DFT results

| compound | space group | method | result |
|---|---|---|---|
| Ca3AlP3 | P-1 | r2SCAN+rVV10 | E_above_hull 108 meV per atom; cohesive energy of the solid 4.18 eV per atom; mass per unit volume 2.28 g/cm^3 |
| Fr2KInAs2 | Ibam | r2SCAN+rVV10 | per-atom electron population of the occupied K(3p) states 6.0; centroid of the occupied K 3p PDOS (E_VBM = 0) -14.50 eV; per-atom electron population of the occupied In(5s) states 1.1; centroid of the occupied In 5s PDOS (E_VBM = 0) -5.15 eV; per-atom electron population of the occupied In(5p) states 1.8; per-atom electron population of the occupied As(4s) states 1.7 |